{"compound": "Ag4Se", "space_group": "Pmn21", "method": "r2SCAN+rVV10", "volume of the conventional unit cell (80 atoms) [Å³]": 1461, "volume per atom [Å³]": 18.26}